Mn$_{2}$Au in No. 139 | DFT-r2SCAN | magnetic moment 0.00 μB per formula unit